r²SCAN+rVV10 run on C5H11N3S in P21/c finished: mean Bader charge (C) = 0.35 e, mean Bader charge (H) = 0.13 e, mean Bader charge (N) = -1.01 e, mean Bader charge (S) = -0.10 e